Simulation summary

Ba2AlIrO6 (barium aluminum iridium oxide) in Fm-3m, cubic by r²SCAN -> energy above hull 57 meV/atom, cohesive energy 5.57 eV/atom, states at Fermi level 0.32 per eV per atom, unenhanced Sommerfeld coefficient 7.5 mJ/(mol K²), density 7.94 g/cm³, formation energy with spin-orbit coupling -2.407 eV/atom
SrCuGa2Si (strontium copper gallium silicide) in Imm2, orthorhombic by r²SCAN -> energy above hull 41 meV/atom, cohesive energy 3.60 eV/atom, states at Fermi level 0.22 per eV per atom, unenhanced Sommerfeld coefficient 2.60 mJ/(mol K²), density 5.61 g/cm³
Fe3Si2 in R-3m by PBEsol+DMFT -> electronic heat capacity coefficient γ 57.50 mJ/(mol K²)
Fe2Pd5Pt2 in C2/m by r²SCAN -> energy above hull 25 meV/atom, cohesive energy 4.75 eV/atom, states at Fermi level 0.61 per eV per atom, unenhanced Sommerfeld coefficient 12.87 mJ/(mol K²), density 13.12 g/cm³, formation energy with spin-orbit coupling -0.166 eV/atom
ordered SnSe0.2S0.8 in I4/mmm, tetragonal by r2SCAN+rVV10 -> energy above hull 88 meV/atom, cohesive energy 3.66 eV/atom, states at Fermi level 0.012 per eV per atom, unenhanced Sommerfeld coefficient 0.06 mJ/(mol K²), density 5.38 g/cm³, formation energy with spin-orbit coupling -0.414 eV/atom
Co4Ba2O7Cl in P-1, triclinic by r2SCAN+U -> energy above hull 23 meV/atom, states at Fermi level 0.30 per eV per atom, unenhanced Sommerfeld coefficient 9.8 mJ/(mol K²), density 5.04 g/cm³
Ni5Pt2GaSi2 (nickel platinum gallium silicide) in P4/mbm, tetragonal by r²SCAN -> energy above hull 82 meV/atom, cohesive energy 5.12 eV/atom, states at Fermi level 0.42 per eV per atom, unenhanced Sommerfeld coefficient 9.9 mJ/(mol K²), density 11.1 g/cm³, formation energy with spin-orbit coupling -0.435 eV/atom
ScMgZnIn intermetallic in Pmmm, orthorhombic by r²SCAN -> energy above hull 52 meV/atom, cohesive energy 2.74 eV/atom, states at Fermi level 0.39 per eV per atom, unenhanced Sommerfeld coefficient 3.68 mJ/(mol K²), density 5.18 g/cm³